Calculated properties

According to HSE06 hybrid DFT, MgBeTe$_{2}$ (Pmn2$_{1}$) has a calculated E$_{g}$ of 2.72 eV. According to vdW-DF3-opt1, CdZn3Te2Se2 (Amm2) has a conduction-band effective mass of 0.07 m_0. According to r2SCAN meta-GGA, a (0 0 1) slab of double perovskite La$_{2}$ZnTiO$_{6}$ (terminated by a half layer of La$_{2}$O$_{2}$, with 2 O, ZnTi, 2 O and La$_{2}$O$_{2}$ beneath) has a directionally averaged tensile surface stress of -0.4 N/m. According to r2SCAN meta-GGA, Na$_{2}$PdH$_{2}$F$_{8}$ (C2/m) has a m$_{e}$* (DOS) of 7.7 m_0, an effective conduction band density of states (300 K) of 5.4e+20 per cm³, a splitting between the lowest and second-lowest conduction bands of 0.20 eV, a hole effective mass m$_{p}$* of 34 m_0, a valence-band density-of-states effective mass of 34 m_0 and a valence-band effective DOS at 300 K of 4.9e+21 per cm³. According to r2SCAN meta-GGA, Zn$_{2}$Al$_{2}$Sn (I4/mmm) has a C$_{abs}$/V of a small sphere in water (400–700 nm) of 5.0 μm²/μm³ and a C$_{abs}$/V of a small sphere in water (700–1350 nm) of 1.9 μm²/μm³. At the DFT (PBEsol) level, GeSi9 (Imm2) shows an isotropic aggregate V$_{P}$ of 8.049 km s⁻¹, an aggregate shear-wave velocity V$_{S}$ of 4.781 km s⁻¹ and a Debye temperature derived from elastic moduli of 577.8 K. At the r2SCAN with HSE06 band edges level, a La$_\text{Ca}$ center in Sr$_{3}$CaHf$_{4}$O$_{12}$ (Pm) (in the growth that favours it most) (remark: further charges may be stable) shows a formation energy in the +1 charge state with the Fermi level at the valence band maximum of -4.94 eV. According to MVS, TlSnF$_{3}$ (R$\bar{3}$) has a conduction-band effective mass of 0.98 m_0. According to r2SCAN meta-GGA, CaPt$_{3}$O$_{6}$ (Cmmm) has a crystal density of 10.09 g/cm3, an energy relative to the most stable decomposition products of -37 meV atom⁻¹ and an E$_{coh}$ of 4.86 eV atom⁻¹. At the r2SCAN meta-GGA level, CaTi2Te5 (C2/m) shows a crystal density of 5.45 g/cm3, an energy relative to the most stable decomposition products of 45 meV atom⁻¹, an E$_{coh}$ of 3.91 eV atom⁻¹ and a DOS(E$_{F}$) of 0.26 per eV per atom. At the r2SCAN meta-GGA level, GaGe$_{3}$N$_{5}$ (P1) shows a heat of formation of -0.16 eV atom⁻¹. According to rev-vdW-DF2, Hf$_{2}$ZrSn$_{2}$Se$_{10}$ (P$\bar{3}$m1) (-1% biaxial strain in the (0001) plane) has an E(ε) − E(0) of 2.166 meV atom⁻¹ and a mean in-plane stress σ$_{∥}$ (positive = tensile) of -1.332 GPa.